Ca3Ga2 [P4/mbm] by DFT (r2SCAN) → formation energy relative to the convex hull 49 meV per atom, E_coh per atom 2.80 eV atom⁻¹, Fermi-level density of states 0.65 per eV per atom, bare Sommerfeld coefficient 7.60 mJ/(mol K²), ρ 3.07 g/cm3